Calculated properties

DFT-LDA run on Cs2TlInF6 (Fm-3m) finished: cell volume = 783.6 Å³, number of formula units Z = 4
MEAM (force field) run on L10 CoPt (P4/mmm, no. 123) finished: cell volume (Z = 1) = 27.01 Å³
DFT (PBEsol) run on rhombohedral InAl4As4Sb (R3m, no. 160) finished: cell volume (hexagonal axes, 30 atoms) = 752.2 Å³
SevenNet-0 (machine-learned potential) run on TaNbMn4 (F-43m) finished: cell volume = 318.8 Å³, number of atoms in the cell = 24, volume per atom = 13.29 Å³
PET-MAD-S 1.6+D3(BJ) (machine-learned potential) run on α-CuInSe2 finished: cell volume = 386.5 Å³, number of atoms in the cell = 16, volume per atom = 24.16 Å³
DFT-LDA run on tetragonal SrCa2Ga (P4/mmm, no. 123) finished: cell volume (Z = 1) = 129.5 Å³
r2SCAN meta-GGA run on hexagonal Sc5Al3N8 (P-6m2, no. 187) finished: cell volume = 195.1 Å³, number of formula units Z = 1
PET-OMAD-S (machine-learned potential) run on cubic WO3 (Pm-3m, no. 221) finished: cell volume (Z = 1) = 55.13 Å³
Stillinger-Weber (force field) run on Hg5Se4Te (Imm2) finished: cell volume = 583.8 Å³, number of formula units Z = 2, volume per atom = 29.19 Å³
r2SCAN+rVV10 run on scheelite-type LaAsO4 finished: cell volume (24 atoms) = 316.8 Å³
r2SCAN meta-GGA run on rhombohedral BaSrLaTaO6 (R3, no. 146) finished: cell volume (hexagonal axes) = 472.4 Å³, number of formula units Z = 3, volume per atom = 15.75 Å³
r2SCAN+D4 run on alpha-BeCl2 (Ibam) finished: cell volume = 267.4 Å³, number of formula units Z = 4
r2SCAN meta-GGA run on BaSrZrSnO6 (F-43m) finished: cell volume (Z = 4) = 565.6 Å³, volume per atom = 14.14 Å³
r2SCAN meta-GGA run on trigonal InAlSb2 (P3m1, no. 156) finished: cell volume = 129.0 Å³, number of formula units Z = 1, volume per atom = 32.25 Å³
DFT (PBEsol) run on Ag2ZnBr4 (P-42m) finished: cell volume (Z = 1) = 204.3 Å³, volume per atom = 29.18 Å³
BLYP run on trigonal CaMg5As4 (P-3m1, no. 164) finished: cell volume = 235.4 Å³, number of atoms in the cell = 10, volume per atom = 23.54 Å³
DFT (PBE) run on tetragonal ZrMoN2 (P4/mmm, no. 123) finished: cell volume = 44.61 Å³, number of atoms in the cell = 4
r2SCAN meta-GGA run on triclinic Al2In2N2PAs (P1, no. 1) finished: cell volume = 140.2 Å³, number of formula units Z = 1
vdW-DF2 run on hexagonal Ni3Co3Al2 (P-6m2, no. 187) finished: cell volume (8 atoms) = 98.24 Å³
r2SCAN meta-GGA run on Ba12Hf6Zr5TiO36 (C2/m) finished: cell volume = 1745 Å³, number of atoms in the cell = 120
vdW-DF-cx run on tetragonal ZnSb2O6 (P4_2/mnm, no. 136) finished: cell volume = 207.0 Å³, number of atoms in the cell = 18, volume per atom = 11.50 Å³
SevenNet-l3i5 (machine-learned potential) run on monoclinic Ir7NiGe4 (C2/m, no. 12) finished: cell volume = 348.1 Å³, number of formula units Z = 2, volume per atom = 14.50 Å³
r2SCAN+rVV10 run on cubic CsLiMoO4 (F-43m, no. 216) finished: cell volume (Z = 4) = 585.8 Å³
HSE06 hybrid DFT run on tetragonal Mn2FeZn (P4/mmm, no. 123) (remark: doubtful: the cell isn't fully relaxed) finished: cell volume (4 atoms) = 57.25 Å³